At the PBEsol level, Ba₆IrO (P-31m) shows an average DOS within approximately ±0.2 eV of the Fermi level of 0.930 states/eV per atom, an arithmetic mean of the Voigt and Reuss shear moduli of 5.35 GPa, an E_VRH of 14.06 GPa, a C11 of 20.93 GPa, a C12 of 5.48 GPa and a C13 of 5.12 GPa.
According to r2SCAN, CaPdAgSi₂ (I-4m2) has a unit-cell parameter a of 4.244 angstrom, a length of lattice vector c of 10.08 angstrom, a crystal density of 5.683 g/cm3 and a mean nearest-neighbour distance of 2.580 angstrom.
According to r2SCAN+rVV10, CsRbPdBr4 (Pmmm) has an abs(C_Q) for Rb of 5.92 MHz, a highest pure quadrupole resonance frequency of rubidium of 3.25 MHz, an electric field gradient (EFG) V_zz at bromine nuclei of 37.1 ×10²¹ V/m², a Br quadrupolar asymmetry parameter η_Q of 0.17, an abs(C_Q) for Br of 277 MHz and a highest pure quadrupole resonance frequency of bromine of 139 MHz.
At the HSE06 with spin–orbit coupling level, electrons in Ag2HgSiSe2S2 (C2) shows a Seebeck coefficient (1e+18 cm⁻³ doping, 900 K) of -430 μV K⁻¹, a Seebeck coefficient (1e+19 cm⁻³ doping, 900 K) of -240 μV K⁻¹ and a Seebeck coefficient (1e+20 cm⁻³ doping, 900 K) of -102 μV K⁻¹.
At the r2SCAN level, RbCuMnS₂ (I-4m2) shows a first-neighbor distance r(Cu–S) of 2.40 angstrom, a first-neighbor distance r(Mn–S) of 2.40 angstrom and a first-neighbor distance r(Rb–S) of 3.48 angstrom.
According to r2SCAN+rVV10, RbSmO₂(10-14) with a fcc Co(110) overlayer has a smallest cross-interface atomic separation of 1.92 angstrom and an interfacial dipole energy of 3.29 eV.
At the r2SCAN level, PdPtCuSn (I-4m2) shows an occupation n_5s per Sn atom of 1.4, a centroid of the occupied Sn 5s PDOS (E_F = 0) of -8.69 eV, an occupation n_5p per Sn atom of 2.8 and a centroid of the occupied Sn 5p PDOS (E_F = 0) of -4.70 eV.
According to r2SCAN+rVV10, Ca₂CdSbP (Cmc2₁) has a first-neighbor distance r(Cd–P) of 2.66 angstrom, a first-neighbor distance r(Cd–Sb) of 2.78 angstrom and a first-neighbor distance r(Ca–P) of 2.98 angstrom.
According to M05-2X, ordered Ga₀.₂₅Al₀.₇₅P₀.₂₅As₀.₇₅ (Amm2) (-1.5% biaxial strain in the (001) plane) has a calculated bandgap energy of 3.85 eV.
According to r2SCAN+rVV10, BiSbTeSe₂ (R3m) has a calculated band gap of the monolayer of 1.06 eV and a calculated minimum vertical band gap of the free-standing layer of 1.33 eV.
At the r2SCAN+rVV10 level, TeOF₂ (P2₁) shows a single-crystal elastic constant C46 of -5.7 GPa.
According to r2SCAN, CaPdAgZn (R3m) has an imaginary part of the interband dielectric function at 0.5 eV of 119, an imaginary part of the interband dielectric function at 0.75 eV of 26, an imaginary part of the interband dielectric function at 1 eV of 10, an imaginary part of the interband dielectric function at 1.25 eV of 5.4, an imaginary part of the interband dielectric function at 1.5 eV of 3.5 and an imaginary part of the interband dielectric function at 2 eV of 3.6.
At the HSE06 level, scheelite-type calcium tungstate (+1.12% shear strain between [110] and [001]) shows a mean nearest-neighbour distance of 1.890 angstrom, a shortest W nearest-neighbour distance of 1.779 angstrom and a distance from W to its farthest first-shell neighbor of 1.781 angstrom.
According to r2SCAN, Y₄AsS₂ (C2/m) has a first-neighbor distance r(Y–S) of 2.73 angstrom and a first-neighbor distance r(Y–As) of 2.79 angstrom.
According to r2SCAN+SOC, ScAu₄ (I4/m) has an average DOS within approximately ±0.2 eV of the Fermi level of 0.270 states/eV per atom.
At the r2SCAN level, Nb₆FeCu (I4/mmm) shows a largest sphere-integrated spin magnetic moment of 2.39 Bohr magnetons.